Calculated properties

r²SCAN, for its lowest face run on MnAl2Si (space group P4/nmm) finished: E_surf = 1.10 J m⁻², work function = 4.42 eV